Within DFT-HSE06, the (10-2) facet of BHO4Zn2 in P21, no. 4 (ZnO termination above Zn, from the bulk band edges) is found to have a CBM depth below vacuum of 2.66 eV. Within DFT-r2SCAN, CrFe2Se4 in Cm, no. 8 is found to have a splitting between the top valence band and the next same-spin band of 0.06 eV. a SrVO3 contact on AlN (0001) was studied in DFT-r2SCAN, where its interface energy per unit area equals -2.86 J/m2. titanium monophosphide (TiP) in P63/mmc, no. 194 was studied in DFT-r2SCAN, where its K0 equals 146 GPa. C4Ta2Ti3 in P-3m1, no. 164 (spin-orbit: if heavy) was studied in the Boltzmann equation for a metal (r²SCAN, scaled by Ziman's formula, with PBEsol's spin-orbit correction), where its phonon contribution to the resistivity at 77 K from Ziman's formula with the r2SCAN functional and any spin-orbit coupling (SOC) correction equals 1.46 μΩ·cm. Within r²SCAN+U, BCoF5 in C2/c, no. 15 is found to have a K0 of 24 GPa. Ag2BaS3SiTe in P1, no. 1 was studied in r²SCAN+rVV10, where its modulus of elasticity in shear equals 16.0 GPa, its Young's modulus equals 42.1 GPa, its Poisson ratio equals 0.31, its crystal density equals 5.07 g cm⁻³, its bulk modulus (K) equals 34.9 GPa and its universal anisotropy index A^U equals 1.1. Within DFT-r2SCAN, BCNiY in P4/nmm, no. 129 is found to have a mean atomic volume of 12.0 Å^3/atom. Within DFT-PBEsol, KNbO4Rb2 in I-42m, no. 121 is found to have a Debye temperature from elastic constants of 195.3 K. A vacant Se site in ordered CdSe0.75S0.25 in Pmn21, no. 31 (2a (0, 0.16, 0.62)) was studied in r²SCAN+rVV10 with HSE06 band edges (remark: further charges may be stable), where its ZPL position for electron capture by a center of charge +1 equals 1.25 eV, its avg. phonon energy (e⁻ capture at q = +1) equals 10 meV and its classical ΔEb for nonradiative electron capture at charge +1 equals 0.01 eV. N-type conduction in F7PbSb in P-1, no. 2 was studied in r²SCAN+SOC, where its S (900 K, doping 1e+18 cm⁻³) equals -672 μV K⁻¹, its S (900 K, doping 1e+19 cm⁻³) equals -474 μV K⁻¹, its S (900 K, doping 1e+20 cm⁻³) equals -278 μV K⁻¹ and its S (900 K, doping 1e+21 cm⁻³) equals -96 μV K⁻¹. Within DFT-r2SCAN, FeIr2Rh5 in I4/mmm, no. 139 is found to have a K0 of 279 GPa. Within DFT-r2SCAN, WPd3Pt12 in P4/mmm is found to have an abs(m_spin) on Pd (SOC) of 0.00 Bohr magnetons and a total ms (with SOC) of 0.00 μB per formula unit. Within DFT-r2SCAN, Lu2(CN2)3 in R32 is found to have a r2SCAN electronic dielectric constant of 3.68. CdGa2N2O4Zn3 in P1, no. 1 was studied in DFT-PBEsol, where its hole conductivity effective mass (directional harmonic mean) equals 0.439 m₀. Within DFT (LDA), PtRu in R-3m, no. 166 is found to have a mean atomic volume of 13.9 Å^3/atom. A neutral Mg antisite on the Sc site in HfMgSc2 in P4/mmm, no. 123 (simulation box of 48 atoms) was studied in optB88-vdW, where its mean density of states in a window of roughly ±0.4 eV centred on EF equals 1.050 states/eV per atom. Sc5CoGa2 in Pbam was studied in DFT-r2SCAN, where its mean Sc Bader volume equals 13.0 Å3, its mean Co Bader volume equals 29.6 Å3 and its mean Ga Bader volume equals 30.6 Å3. Cs5Am2S4ICl8 in Immm was studied in r²SCAN+rVV10, where its ⟨q_Bader⟩(Cs) equals 0.86 e, its ⟨q_Bader⟩(Am) equals 1.93 e, its ⟨q_Bader⟩(S) equals -0.37 e, its ⟨q_Bader⟩(I) equals -0.79 e and its ⟨q_Bader⟩(Cl) equals -0.73 e. Within DFT-r2SCAN, As2BaNi2 in C2/c, no. 15 is found to have a mean Ba Bader volume of 25.9 Å3, a mean Ni Bader volume of 14.1 Å3 and a mean As Bader volume of 22.8 Å3. CaCu2Al2 in I4/mmm was studied in DFT-r2SCAN, where its 3d-projected local density of states at the Fermi level per eV per calcium atom equals 0.50, its 3d-projected local density of states at the Fermi level per eV per copper atom equals 0.13 and its 3p-projected local density of states at the Fermi level per eV per aluminum atom equals 0.56. BiSb2Sn2 in R-3m, no. 166 was studied in r²SCAN+rVV10, where its modulus of elasticity in shear equals 25.5 GPa, its Young's modulus equals 66.5 GPa, its Poisson ratio equals 0.30, its crystal density equals 7.72 g cm⁻³, its bulk modulus (K) equals 56.2 GPa and its universal anisotropy index A^U equals 3.3. Within r²SCAN+rVV10, BrPb2Sb in R-3m, no. 166 is found to have a Fermi-level density of states g(EF) in the presence of SOC of 0.03 per eV per atom. Within DFT-r2SCAN, CaGaInSc in P4mm, no. 99 is found to have a formation enthalpy of -0.54 eV/atom.